Calculated properties

formula	space group	method	remark	result	expt.
Ba₂Nb₂O₅	I4/mmm, No. 139	DFT (r2SCAN)	-	ρ 6.46 g/cm^3; E_compound − E_competing phases 43 meV/atom; cohesive energy per atom 6.33 eV/atom; density of states at the Fermi level 0.25 per eV per atom	-
antiperovskite Mg₃SbN	-	r²SCAN+rVV10	-	ρ 4.26 g/cm^3; E_compound − E_competing phases -57 meV/atom; cohesive energy per atom 3.39 eV/atom	-
alpha-gallium arsenate	-	r²SCAN+rVV10	-	ρ 4.34 g/cm^3; E_compound − E_competing phases 20 meV/atom; cohesive energy per atom 4.60 eV/atom	density 4.2 g/cm³ (hexagonal, calculated from X-ray cell)
Sr2Nb5O9	P4/mmm	DFT (r2SCAN)	-	ρ 6.27 g/cm^3; E_compound − E_competing phases 17 meV/atom; cohesive energy per atom 6.60 eV/atom; density of states at the Fermi level 0.15 per eV per atom	-
LaMnSi₂	Cmcm, No. 63	DFT (r2SCAN)	-	ρ 5.29 g/cm^3; E_compound − E_competing phases -2 meV/atom; cohesive energy per atom 4.78 eV/atom; density of states at the Fermi level 0.38 per eV per atom	-
amorphous Mg₀.₇Ag₀.₁₅Cu₀.₁₅ alloy	-	DFT (r2SCAN)	a learned potential made the glass	mass density 3.68 g/cm^3	-
SrNb₂O₃	I4/mmm, No. 139	DFT (r2SCAN)	-	ρ 6.26 g/cm^3; E_compound − E_competing phases 72 meV/atom; cohesive energy per atom 6.37 eV/atom; density of states at the Fermi level 0.35 per eV per atom	-
Na2W4O13	P-1	DFT (r2SCAN)	-	ρ 6.08 g/cm^3; E_compound − E_competing phases 46 meV/atom; cohesive energy per atom 6.01 eV/atom	-